Formula; Space group; Theory; Result
layered perovskite IrSr2O4; -; r2SCAN meta-GGA; "nearest-neighbour Ir–O distance 1.98 Å; nearest-neighbour Sr–O distance 2.46 Å"
La2GeAt2; R-3m; r²SCAN+rVV10; "nearest-neighbour La–Ge distance 3.08 Å; nearest-neighbour La–At distance 3.39 Å"
Bi6In8Ca; R-3, No. 148; r²SCAN+rVV10; "nearest-neighbour In–Bi distance 3.07 Å; nearest-neighbour Ca–Bi distance 3.39 Å"
La8CaS12; Cc, No. 9; r2SCAN meta-GGA; "nearest-neighbour Ca–S distance 2.89 Å; nearest-neighbour La–S distance 2.92 Å"
YF3; P63cm; r2SCAN meta-GGA; nearest-neighbour Y–F distance 2.25 Å
Ga2Zn2Ca2Ba; R-3m, No. 166; r2SCAN meta-GGA; "nearest-neighbour Zn–Ga distance 2.65 Å; nearest-neighbour Ca–Ga distance 3.01 Å; nearest-neighbour Ba–Zn distance 3.61 Å"
CoP2O7; P21, No. 4; r²SCAN+U; "nearest-neighbour P–O distance 1.49 Å; nearest-neighbour Co–O distance 1.93 Å"
K5CuO2(CO3); Aem2; r2SCAN meta-GGA; "nearest-neighbour C–O distance 1.29 Å; nearest-neighbour Cu–O distance 1.78 Å; nearest-neighbour K–O distance 2.54 Å"
MnCoRb2Cl6; R-3m, No. 166; r²SCAN+U; "nearest-neighbour Co–Cl distance 2.46 Å; nearest-neighbour Mn–Cl distance 2.53 Å; nearest-neighbour Rb–Cl distance 3.52 Å"
Ni21Ga2B6; Fm-3m; r2SCAN meta-GGA; "nearest-neighbour Ni–B distance 2.06 Å; nearest-neighbour Ni–Ga distance 2.38 Å; shortest Ni–Ni bond length 2.39 Å"
PdNiNbTa; P4mm, No. 99; r2SCAN meta-GGA; "nearest-neighbour Ta–Ni distance 2.57 Å; nearest-neighbour Nb–Pd distance 2.71 Å; nearest-neighbour Ta–Pd distance 2.71 Å"
Pd9Mn2V; P4/mmm, No. 123; r2SCAN meta-GGA; "shortest Pd–Pd bond length 2.72 Å; nearest-neighbour V–Pd distance 2.72 Å; nearest-neighbour Mn–Pd distance 2.73 Å"
Pt12Mn3Sc; P4/mmm, No. 123; r2SCAN meta-GGA; "nearest-neighbour Mn–Pt distance 2.76 Å; shortest Pt–Pt bond length 2.76 Å; nearest-neighbour Sc–Pt distance 2.78 Å"
SrScO4B; Pnma, No. 62; r2SCAN meta-GGA; "nearest-neighbour B–O distance 1.36 Å; nearest-neighbour Sc–O distance 2.08 Å; nearest-neighbour Sr–O distance 2.46 Å"
Ga2VTi; P4/mmm, No. 123; r2SCAN meta-GGA; "shortest Ga–Ga bond length 2.74 Å; nearest-neighbour Ti–V distance 2.74 Å"
Zn2Cu7La3; R-3m, No. 166; r2SCAN meta-GGA; "nearest-neighbour Cu–Zn distance 2.47 Å; shortest Cu–Cu bond length 2.55 Å; nearest-neighbour La–Cu distance 3.03 Å; nearest-neighbour La–Zn distance 3.14 Å"
AlPbCsSe3; Cmcm, No. 63; r²SCAN+rVV10; "nearest-neighbour Al–Se distance 2.35 Å; nearest-neighbour Pb–Se distance 3.03 Å; nearest-neighbour Cs–Se distance 3.66 Å"
In3Au2La; C2/m, No. 12; r2SCAN meta-GGA; "shortest Au–Au bond length 2.75 Å; shortest In–In bond length 2.75 Å; nearest-neighbour Au–In distance 2.78 Å; nearest-neighbour La–Au distance 3.26 Å"
ScTiAu4Al2; P4/mmm; r2SCAN meta-GGA; "nearest-neighbour Au–Al distance 2.77 Å; nearest-neighbour Ti–Au distance 2.77 Å; nearest-neighbour Sc–Au distance 2.84 Å"
Au2Sc7Se2; Imm2, No. 44; r2SCAN meta-GGA; "nearest-neighbour Sc–Au distance 2.70 Å; nearest-neighbour Sc–Se distance 2.77 Å"
CrV5Ge2; P-4m2, No. 115; r2SCAN meta-GGA; "shortest V–V bond length 2.33 Å; nearest-neighbour V–Cr distance 2.35 Å; nearest-neighbour V–Ge distance 2.63 Å"
Ru5FeZr2B2; P4/mbm, No. 127; r2SCAN meta-GGA; "nearest-neighbour Ru–B distance 2.20 Å; nearest-neighbour Fe–Ru distance 2.59 Å; nearest-neighbour Zr–B distance 2.63 Å"
Fe2La2GeSi; P4mm, No. 99; r2SCAN meta-GGA; "nearest-neighbour Fe–Si distance 2.44 Å; nearest-neighbour Fe–Ge distance 2.51 Å; nearest-neighbour La–Fe distance 3.07 Å"
In2ZnAg; R-3m, No. 166; r2SCAN meta-GGA; "nearest-neighbour Zn–In distance 2.88 Å; nearest-neighbour Ag–In distance 2.93 Å"